DFT results

When HfSnGe2O8 (Cmm2) is calculated with LAK, the volume of the conventional unit cell is 263.8 Å³, the number of formula units Z is 2 and the volume per atom is 10.99 Å³.

When triclinic AgBi3Ta12O36 (P1) is calculated with DFT (r2SCAN), the volume of the conventional unit cell is 675.5 Å³ and the number of atoms in the cell is 52.

When NdNiRu (Imma) is calculated with DFT (r2SCAN), the volume of the conventional unit cell (Z = 4) is 206.8 Å³.

When SnSiGe2O8 (P2) is calculated with rigid-ion Morse (force field), the volume of the conventional unit cell is 117.9 Å³ and the number of formula units Z is 1.

We ran PET-OMAD-S (machine-learned potential) on rock-salt quicklime and found that its volume of the conventional unit cell (Z = 4) is 108.3 Å³.

We ran hybrid DFT (HSE06) on monoclinic Ga2B2AsP3 (Pm) and found that its volume of the conventional unit cell (8 atoms) is 128.8 Å³.

When rhombohedral Na2Pb2S3 (R-3m) is calculated with r2SCAN+rVV10, the volume of the conventional unit cell (hexagonal axes) is 541.4 Å³ and the number of formula units Z is 3.

We ran DFT (r2SCAN) on tetragonal Ba4SbTe2I (I4/mmm) and found that its volume of the conventional unit cell (16 atoms) is 715.8 Å³.

We ran DFT (r2SCAN) on monoclinic Li3H3N2 (Pm) and found that its volume of the conventional unit cell is 64.83 Å³, its number of atoms in the cell is 8 and its volume per atom is 8.104 Å³.

When tetragonal ZrTi2B2 (I4/mmm) is calculated with DFT (r2SCAN), the volume of the conventional unit cell (Z = 2) is 128.8 Å³.

We ran DFT (r2SCAN) on monoclinic Sr2NiTaO6 (C2/m) and found that its volume of the conventional unit cell is 514.8 Å³ and its number of atoms in the cell is 40.

We ran DFT-PBE on CdHgSSe (P3m1) and found that its volume of the conventional unit cell is 110.9 Å³, its number of formula units Z is 1 and its volume per atom is 27.73 Å³.